CoNiIr3In2 (P1) / r2SCAN meta-GGA (remark: the magnetic order is undecided) / net magnetic moment: 2.99 μB per formula unit
MoF3 (Pm-3m) / r2SCAN meta-GGA (remark: other calculations of this phase find no net moment) / total spin moment: 3.0 μB per formula unit
VCr3Fe10 (Amm2) / r2SCAN meta-GGA (remark: doubtful; another spin order may be lower) / magnetic moment per formula unit: 21.09 μB
ZnFeInO4 (P-6m2) / r2SCAN+U / magnetic moment per formula unit: 0.00 μB
TiFeAl2 (P4/mmm) / r2SCAN meta-GGA / magnetic moment: 0.00 μB/formula unit
Cr2NCl3 (P2_1/m) / r2SCAN+U / magnetic moment: 0.00 μB/formula unit
Li4OCl2 (I4/mmm) / r2SCAN meta-GGA / total magnetic moment: 0.00 μB per formula unit
LiCa2Cd (Fm-3m) / r2SCAN meta-GGA / total magnetic moment per formula unit: 0.00 μB
Ti2Ga2N (Cm) / r2SCAN meta-GGA / net magnetic moment: 0.00 μB per formula unit
Ta2MoFe (P4/mmm) / r2SCAN meta-GGA / magnetic moment: 0.00 μB/formula unit
Ag3ZnO2 (Pmm2) / r2SCAN meta-GGA / total spin moment: 0.00 μB/formula unit
Sr2GaTiO6 (Fm-3m) / r2SCAN meta-GGA / magnetic moment per formula unit: 1.0 μB
Zr2TiCrS8 (P-3m1) / r2SCAN+rVV10 (remark: another spin order may be lower) / magnetic moment: 2.07 μB per formula unit
Y2CBr2 (R-3m) / rev-vdW-DF2 / magnetic moment: 0.00 μB/formula unit
MnVAs2 (P-3m1) / r2SCAN meta-GGA (remark: other calculations of this phase find no net moment) / magnetic moment per formula unit: 4.68 μB
Be2Sn2As3P (C2) / r2SCANh / net magnetisation per formula unit: 0.00 μ_B